First-principles data

Within HSE06 + SOC, p-type carriers in Ba6BiP3 [#11] is found to have a peak relaxation-time-normalized power factor at 300 K of 6.2 ×10¹⁰ W/(m K² s), a peak relaxation-time-normalized power factor at 600 K of 12 ×10¹⁰ W/(m K² s) and a peak relaxation-time-normalized power factor at 900 K of 16 ×10¹⁰ W/(m K² s).
Within HSE06 + SOC, n-type conduction in Ba5Bi2O2 [#123] is found to have a peak relaxation-time-normalized power factor at 300 K of 2.6 ×10¹⁰ W/(m K² s), a peak relaxation-time-normalized power factor at 600 K of 6.5 ×10¹⁰ W/(m K² s) and a peak relaxation-time-normalized power factor at 900 K of 11 ×10¹⁰ W/(m K² s).
P-type carriers in Zr2TiPd4As4 [#6] was studied in HSE06 + SOC, where its peak relaxation-time-normalized power factor at 300 K equals 1.2 ×10¹⁰ W/(m K² s), its peak relaxation-time-normalized power factor at 600 K equals 2.4 ×10¹⁰ W/(m K² s) and its peak relaxation-time-normalized power factor at 900 K equals 3.0 ×10¹⁰ W/(m K² s).
N-type conduction in Rh(SO4)F [#2] was studied in HSE06 + SOC, where its peak relaxation-time-normalized power factor at 300 K equals 23 ×10¹⁰ W/(m K² s), its peak relaxation-time-normalized power factor at 600 K equals 43 ×10¹⁰ W/(m K² s) and its peak relaxation-time-normalized power factor at 900 K equals 54 ×10¹⁰ W/(m K² s).
Within hybrid DFT (HSE06), n-type conduction in Tb2O2Te [#139] is found to have a peak relaxation-time-normalized power factor at 300 K of 11 ×10¹⁰ W/(m K² s), a peak relaxation-time-normalized power factor at 600 K of 22 ×10¹⁰ W/(m K² s) and a peak relaxation-time-normalized power factor at 900 K of 33 ×10¹⁰ W/(m K² s).
Holes in Cs2Pt [P63/mmc] was studied in HSE06 + SOC (remark: The holes are so heavy that they may hop rather than move in bands, which the calculation assumes), where its peak relaxation-time-normalized power factor at 300 K equals 15 ×10¹⁰ W/(m K² s), its peak relaxation-time-normalized power factor at 600 K equals 17 ×10¹⁰ W/(m K² s) and its peak relaxation-time-normalized power factor at 900 K equals 16 ×10¹⁰ W/(m K² s).
Electrons in Al2SbAs [P-4m2] was studied in r²SCAN + SOC, where its maximum PF/τ at 300 K with a Seebeck coefficient of at least 100 μV/K in magnitude equals 1.8 ×10¹⁰ W/(m K² s) and its maximum PF/τ at 600 K with a Seebeck coefficient of at least 100 μV/K in magnitude equals 10 ×10¹⁰ W/(m K² s).
N-type conduction in Cu2S [#96] was studied in r²SCAN + SOC (remark: The undoped crystal's own electrons and holes change the coefficient by 10 μV/K or more up to 10¹⁸ per cm³ at 900 K, and the second set's often at heavier doping and lower temperature too. Those values hang on the gap, and on giving electrons and holes the same relaxation time. r2SCAN usually makes a gap too narrow), where its maximum PF/τ at 300 K with a Seebeck coefficient of at least 100 μV/K in magnitude equals 2.2 ×10¹⁰ W/(m K² s) and its maximum PF/τ at 600 K with a Seebeck coefficient of at least 100 μV/K in magnitude equals 11 ×10¹⁰ W/(m K² s).
Within r²SCAN + SOC, p-type carriers in La3TiAs5 [#193] (remark: The undoped crystal's own electrons and holes change the coefficient by 10 μV/K or more up to 10²¹ per cm³ at 300 K, up to 10²¹ at 600 K and up to 10²¹ at 900 K, and the second set's often at heavier doping and lower temperature too. Those values hang on the overlap, and on giving electrons and holes the same relaxation time. r2SCAN can close a real gap. HSE06 gives these bands no gap) is found to have a peak relaxation-time-normalized power factor at 300 K of 4.3 ×10¹⁰ W/(m K² s), a peak relaxation-time-normalized power factor at 600 K of 10 ×10¹⁰ W/(m K² s) and a peak relaxation-time-normalized power factor at 900 K of 15 ×10¹⁰ W/(m K² s).
P-type carriers in BaZnV2O7 [#14] was studied in r²SCAN + SOC (remark: The holes are so heavy that they may hop rather than move in bands, which the calculation assumes), where its peak relaxation-time-normalized power factor at 300 K equals 6.8 ×10¹⁰ W/(m K² s), its peak relaxation-time-normalized power factor at 600 K equals 8.0 ×10¹⁰ W/(m K² s) and its peak relaxation-time-normalized power factor at 900 K equals 8.7 ×10¹⁰ W/(m K² s).
Holes in CdZn4Se5 [R3m] was studied in HSE06 + SOC, where its maximum PF/τ at 600 K with a Seebeck coefficient of at least 100 μV/K in magnitude equals 6.7 ×10¹⁰ W/(m K² s).
P-type carriers in Ba3SbBO3 [#194] was studied in r²SCAN + SOC, where its peak relaxation-time-normalized power factor at 300 K equals 22 ×10¹⁰ W/(m K² s), its peak relaxation-time-normalized power factor at 600 K equals 29 ×10¹⁰ W/(m K² s) and its peak relaxation-time-normalized power factor at 900 K equals 29 ×10¹⁰ W/(m K² s).
P-type carriers in TiSe5 [#63] was studied in HSE06 + SOC, where its peak relaxation-time-normalized power factor at 300 K equals 9.9 ×10¹⁰ W/(m K² s), its peak relaxation-time-normalized power factor at 600 K equals 16 ×10¹⁰ W/(m K² s) and its peak relaxation-time-normalized power factor at 900 K equals 24 ×10¹⁰ W/(m K² s).
Within r²SCAN + SOC, p-type carriers in Li2In2SiS6 [#9] is found to have a peak relaxation-time-normalized power factor at 300 K of 10 ×10¹⁰ W/(m K² s).
P-type carriers in CuHgInTe3 [#8] was studied in HSE06 + SOC, where its peak relaxation-time-normalized power factor at 300 K equals 4.4 ×10¹⁰ W/(m K² s), its peak relaxation-time-normalized power factor at 600 K equals 15 ×10¹⁰ W/(m K² s) and its peak relaxation-time-normalized power factor at 900 K equals 30 ×10¹⁰ W/(m K² s).
Within r²SCAN + SOC, p-type carriers in Rb2LiVO4 [#36] (remark: The holes are so heavy that they may hop rather than move in bands, which the calculation assumes) is found to have a peak relaxation-time-normalized power factor at 300 K of 12 ×10¹⁰ W/(m K² s), a peak relaxation-time-normalized power factor at 600 K of 14 ×10¹⁰ W/(m K² s) and a peak relaxation-time-normalized power factor at 900 K of 13 ×10¹⁰ W/(m K² s).